DFT results

We ran DFT (r2SCAN) on CoPt₂Zn in Cmmm and found that its hull distance is 24 meV per atom, its cohesive energy is 4.75 eV atom⁻¹, its total density of states (TDOS) at EF is 0.42 per eV per atom, its Sommerfeld parameter γ from the bare DOS at EF is 3.92 mJ/(mol K²), its mass per unit volume is 15.46 g/cc and its formation enthalpy with spin-orbit coupling is -0.339 eV atom⁻¹. When CuRu₂O₆ in P4₂/mnm is calculated with r2SCAN+U, the hull distance is 1 meV per atom, the total density of states (TDOS) at EF is 0.32 per eV per atom, the Sommerfeld parameter γ from the bare DOS at EF is 6.84 mJ/(mol K²) and the mass per unit volume is 6.46 g/cc. We ran DFT (r2SCAN) on Mg3Pt2Ag in P4/mmm and found that its hull distance is 17 meV per atom, its cohesive energy is 3.90 eV atom⁻¹, its total density of states (TDOS) at EF is 0.26 per eV per atom, its Sommerfeld parameter γ from the bare DOS at EF is 3.66 mJ/(mol K²), its mass per unit volume is 9.68 g/cc and its formation enthalpy with spin-orbit coupling is -0.649 eV atom⁻¹. We ran DFT (r2SCAN) on LaNiZn₄ in P6̄m2 and found that its hull distance is 13 meV per atom, its cohesive energy is 2.76 eV atom⁻¹, its total density of states (TDOS) at EF is 0.54 per eV per atom, its Sommerfeld parameter γ from the bare DOS at EF is 7.68 mJ/(mol K²) and its mass per unit volume is 7.50 g/cc. We ran DFT (r2SCAN) on La₂Pd₄AsP₃ in P4̄m2 and found that its hull distance is 45 meV per atom, its cohesive energy is 4.77 eV atom⁻¹, its total density of states (TDOS) at EF is 0.29 per eV per atom, its Sommerfeld parameter γ from the bare DOS at EF is 6.9 mJ/(mol K²) and its mass per unit volume is 7.85 g/cc. We ran DFT (r2SCAN) on Ta3NiB3 in Cmcm and found that its hull distance is 20 meV per atom, its cohesive energy is 7.50 eV atom⁻¹, its total density of states (TDOS) at EF is 0.47 per eV per atom, its Sommerfeld parameter γ from the bare DOS at EF is 7.70 mJ/(mol K²), its mass per unit volume is 13.59 g/cc and its formation enthalpy with spin-orbit coupling is -0.774 eV atom⁻¹. When Sr2Mg5In3 in Ibam is calculated with DFT (r2SCAN), the hull distance is 50 meV per atom, the cohesive energy is 2.20 eV atom⁻¹, the total density of states (TDOS) at EF is 0.54 per eV per atom, the Sommerfeld parameter γ from the bare DOS at EF is 12.6 mJ/(mol K²) and the mass per unit volume is 3.76 g/cc. When La₁₄MgBi in P4/mmm is calculated with DFT (r2SCAN), the hull distance is 32 meV per atom, the cohesive energy is 3.85 eV atom⁻¹, the total density of states (TDOS) at EF is 0.97 per eV per atom, the Sommerfeld parameter γ from the bare DOS at EF is 36.6 mJ/(mol K²), the mass per unit volume is 6.35 g/cc and the formation enthalpy with spin-orbit coupling is -0.154 eV atom⁻¹. We ran DFT (r2SCAN) on Li₂SrCu₂P₂ in R3̄m and found that its hull distance is 0.0 meV per atom, its cohesive energy is 3.58 eV atom⁻¹, its total density of states (TDOS) at EF is 0.14 per eV per atom, its Sommerfeld parameter γ from the bare DOS at EF is 2.24 mJ/(mol K²) and its mass per unit volume is 4.22 g/cc. When CaCu2Zn2 in I4/mmm is calculated with DFT (r2SCAN), the hull distance is 62 meV per atom, the cohesive energy is 2.72 eV atom⁻¹, the total density of states (TDOS) at EF is 0.40 per eV per atom, the Sommerfeld parameter γ from the bare DOS at EF is 4.75 mJ/(mol K²) and the mass per unit volume is 5.74 g/cc. When Sc3AlO in Cmmm is calculated with DFT (r2SCAN), the hull distance is 45 meV per atom, the cohesive energy is 5.22 eV atom⁻¹, the total density of states (TDOS) at EF is 0.49 per eV per atom, the Sommerfeld parameter γ from the bare DOS at EF is 5.80 mJ/(mol K²) and the mass per unit volume is 3.48 g/cc. When Ba₂Ca₃Pt₄ in P2₁/c is calculated with DFT (r2SCAN), the hull distance is 0.0 meV per atom, the cohesive energy is 4.59 eV atom⁻¹, the total density of states (TDOS) at EF is 0.37 per eV per atom, the Sommerfeld parameter γ from the bare DOS at EF is 7.74 mJ/(mol K²), the mass per unit volume is 8.22 g/cc and the formation enthalpy with spin-orbit coupling is -0.857 eV atom⁻¹. We ran DFT (r2SCAN) on Y₃Rh₈In in R3m and found that its hull distance is 30 meV per atom, its cohesive energy is 5.50 eV atom⁻¹, its total density of states (TDOS) at EF is 0.87 per eV per atom, its Sommerfeld parameter γ from the bare DOS at EF is 24.7 mJ/(mol K²) and its mass per unit volume is 9.64 g/cc. We ran DFT (r2SCAN) on YRuPtGe₂ in I4̄m2 and found that its hull distance is 29 meV per atom, its cohesive energy is 5.59 eV atom⁻¹, its total density of states (TDOS) at EF is 0.39 per eV per atom, its Sommerfeld parameter γ from the bare DOS at EF is 4.60 mJ/(mol K²), its mass per unit volume is 9.95 g/cc and its formation enthalpy with spin-orbit coupling is -0.813 eV atom⁻¹. When Mg₂Ni₃Rh in R3̄m is calculated with DFT (r2SCAN), the hull distance is 29 meV per atom, the cohesive energy is 4.02 eV atom⁻¹, the total density of states (TDOS) at EF is 0.81 per eV per atom, the Sommerfeld parameter γ from the bare DOS at EF is 11.46 mJ/(mol K²) and the mass per unit volume is 6.71 g/cc. We ran DFT (r2SCAN) on Sc₄RuZn₃ in P4/mmm and found that its hull distance is 2 meV per atom, its cohesive energy is 3.84 eV atom⁻¹, its total density of states (TDOS) at EF is 0.61 per eV per atom, its Sommerfeld parameter γ from the bare DOS at EF is 11.52 mJ/(mol K²) and its mass per unit volume is 5.51 g/cc. We ran DFT (r2SCAN) on Pd₃Cu₂Au₂ in C2/m and found that its hull distance is 20 meV per atom, its cohesive energy is 3.96 eV atom⁻¹, its total density of states (TDOS) at EF is 0.34 per eV per atom, its Sommerfeld parameter γ from the bare DOS at EF is 5.60 mJ/(mol K²), its mass per unit volume is 13.54 g/cc and its formation enthalpy with spin-orbit coupling is -0.118 eV atom⁻¹. When CaLa₄Fe in P2₁/m is calculated with DFT (r2SCAN), the hull distance is 164 meV per atom, the cohesive energy is 3.58 eV atom⁻¹, the total density of states (TDOS) at EF is 0.95 per eV per atom, the Sommerfeld parameter γ from the bare DOS at EF is 13.50 mJ/(mol K²) and the mass per unit volume is 5.10 g/cc. We ran DFT (r2SCAN) on ScAu₃Al₂ in P6₃/mmc and found that its hull distance is 60 meV per atom, its cohesive energy is 4.20 eV atom⁻¹, its total density of states (TDOS) at EF is 0.27 per eV per atom, its Sommerfeld parameter γ from the bare DOS at EF is 3.78 mJ/(mol K²), its mass per unit volume is 10.86 g/cc and its formation enthalpy with spin-orbit coupling is -0.648 eV atom⁻¹. We ran DFT (r2SCAN) on Y3Ir2In3 in P-62m and found that its hull distance is 48 meV per atom, its cohesive energy is 4.96 eV atom⁻¹, its total density of states (TDOS) at EF is 0.54 per eV per atom, its Sommerfeld parameter γ from the bare DOS at EF is 10.24 mJ/(mol K²), its mass per unit volume is 9.03 g/cc and its formation enthalpy with spin-orbit coupling is -0.728 eV atom⁻¹. When Hf3Mn2In3 in P-62m is calculated with DFT (r2SCAN), the hull distance is 49 meV per atom, the cohesive energy is 4.27 eV atom⁻¹, the total density of states (TDOS) at EF is 0.53 per eV per atom, the Sommerfeld parameter γ from the bare DOS at EF is 9.92 mJ/(mol K²), the mass per unit volume is 10.4 g/cc and the formation enthalpy with spin-orbit coupling is -0.187 eV atom⁻¹. When α-titanium aluminum carbide 312 (Ti3AlC2) is calculated with DFT (r2SCAN), the hull distance is 0.0 meV per atom, the cohesive energy is 6.36 eV atom⁻¹, the total density of states (TDOS) at EF is 0.28 per eV per atom, the Sommerfeld parameter γ from the bare DOS at EF is 3.96 mJ/(mol K²) and the mass per unit volume is 4.25 g/cc. In experiments on it, the Sommerfeld coefficient is 4.5 mJ/(mol K²) (MAX phase, low-temperature heat capacity) and the density is 4.2 g/cm³ (312 MAX phase). When SnMoO₂ in P2/c is calculated with r2SCAN+U, the hull distance is 75 meV per atom, the total density of states (TDOS) at EF is 0.12 per eV per atom, the Sommerfeld parameter γ from the bare DOS at EF is 1.12 mJ/(mol K²), the mass per unit volume is 6.75 g/cc and the formation enthalpy with spin-orbit coupling is -1.493 eV atom⁻¹. We ran r2SCAN+rVV10 on K₃TlTe₄ in Immm and found that its hull distance is 103 meV per atom, its cohesive energy is 2.63 eV atom⁻¹, its total density of states (TDOS) at EF is 0.10 per eV per atom, its Sommerfeld parameter γ from the bare DOS at EF is 1.76 mJ/(mol K²), its mass per unit volume is 4.13 g/cc and its formation enthalpy with spin-orbit coupling is -0.726 eV atom⁻¹.